{"formula": "Ti2PbN", "sg": "R-3m", "xc": "PBEsol+DMFT", "electronic specific heat coefficient Cel/T [mJ/(mol K²)]": 6.264}
{"formula": "BaSrRu2O6", "sg": "Imm2", "xc": "PBEsol+DMFT", "electronic specific heat coefficient Cel/T [mJ/(mol K²)]": 70.39}
{"formula": "NiSbSe4", "sg": "C2/m, No. 12", "case": "under an applied pressure of 0.5 GPa", "xc": "PBEsol+DMFT", "electronic specific heat coefficient Cel/T [mJ/(mol K²)]": 11.244}
{"formula": "Co6TiHfSc4", "sg": "I4/mmm, No. 139", "xc": "PBEsol+DMFT", "electronic specific heat coefficient Cel/T [mJ/(mol K²)]": 44.83}
{"formula": "TiZrHf2N4", "sg": "Pmmm, No. 47", "xc": "PBEsol+DMFT", "electronic specific heat coefficient Cel/T [mJ/(mol K²)]": 7.688}
{"formula": "Co3PtB2", "sg": "Fmm2, No. 42", "case": "lattice parameters set to NiCo3B2 values", "xc": "PBEsol+DMFT", "electronic specific heat coefficient Cel/T [mJ/(mol K²)]": 30.858}
{"formula": "Al4CoAg5", "sg": "P4/mmm, No. 123", "case": "lattice parameters set to Ir5CoAl4 values", "xc": "PBEsol+DMFT", "electronic specific heat coefficient Cel/T [mJ/(mol K²)]": 17.60}
{"formula": "MoWGe4", "sg": "P4/mmm, No. 123", "xc": "PBEsol+DMFT", "electronic specific heat coefficient Cel/T [mJ/(mol K²)]": 3.504}
{"formula": "Al3Co2", "sg": "I4/mmm, No. 139", "xc": "PBEsol+DMFT", "electronic specific heat coefficient Cel/T [mJ/(mol K²)]": 19.145}
{"formula": "CoFe3NbZr", "sg": "R3m, No. 160", "xc": "PBEsol+DMFT", "electronic specific heat coefficient Cel/T [mJ/(mol K²)]": 37.134}
{"formula": "ZnRh2Ti", "sg": "P4/mmm, No. 123", "xc": "PBEsol+DMFT", "electronic specific heat coefficient Cel/T [mJ/(mol K²)]": 3.244}
{"formula": "Sn2NbTaY2", "sg": "P-4m2, No. 115", "xc": "PBEsol+DMFT", "electronic specific heat coefficient Cel/T [mJ/(mol K²)]": 19.026}
{"formula": "Al8Rh5Ir", "sg": "P2/m, No. 10", "xc": "PBEsol+DMFT", "electronic specific heat coefficient Cel/T [mJ/(mol K²)]": 17.68}
{"formula": "PdPt2", "sg": "I4/mmm, No. 139", "xc": "PBEsol+DMFT", "electronic specific heat coefficient Cel/T [mJ/(mol K²)]": 12.591}
{"formula": "NiCo4Ge2", "sg": "R-3m", "case": "+0.75% biaxial strain in the (0001) plane", "xc": "PBEsol+DMFT", "electronic specific heat coefficient Cel/T [mJ/(mol K²)]": 36.414}
{"formula": "ReVSe4", "sg": "Cm, No. 8", "xc": "PBEsol+DMFT", "electronic specific heat coefficient Cel/T [mJ/(mol K²)]": 4.110}
{"formula": "Ru2SrGe2(101) surface", "sg": "I4/mmm, No. 139", "case": "4.0-Å-thick slab", "xc": "PBEsol+DMFT", "electronic specific heat coefficient Cel/T [mJ/(mol K²)]": 21.490}
{"formula": "Ni4Pt", "sg": "I4/m, No. 87", "case": "under biaxial strain of +2.4% in the (001) plane, other dimensions fixed", "xc": "PBEsol+DMFT", "electronic specific heat coefficient Cel/T [mJ/(mol K²)]": 78.45}
{"formula": "GdPd2Ge2", "sg": "Fmmm", "xc": "PBEsol+DMFT", "electronic specific heat coefficient Cel/T [mJ/(mol K²)]": 5.355}
{"formula": "AlCu2Co", "sg": "R3m, No. 160", "xc": "PBEsol+DMFT", "electronic specific heat coefficient Cel/T [mJ/(mol K²)]": 11.688}
{"formula": "NbSiSb", "sg": "P4/nmm, No. 129", "xc": "PBEsol+DMFT", "electronic specific heat coefficient Cel/T [mJ/(mol K²)]": 1.356}
{"formula": "PdCo5", "sg": "P-3m1, No. 164", "xc": "PBEsol+DMFT", "electronic specific heat coefficient Cel/T [mJ/(mol K²)]": 111.06}
{"formula": "AlAuTi2", "sg": "I4/mmm, No. 139", "case": "lattice parameters set to Hf2AuAl values", "xc": "PBEsol+DMFT", "electronic specific heat coefficient Cel/T [mJ/(mol K²)]": 21.848}
{"formula": "Mo2AsP", "sg": "Pmm2, No. 25", "case": "1/1 superlattice", "xc": "PBEsol+DMFT", "electronic specific heat coefficient Cel/T [mJ/(mol K²)]": 4.632}